First-principles data

At the PBE level, Pt (Fm-3m, #225) shows a unit cell volume of 62.47 Å³, a number of atoms in the cell of 4 and a volume per atom of 15.62 Å³.

At the PBE level, AcCdTl (P-62m, #189) shows a unit cell volume (Z = 3) of 282.0 Å³.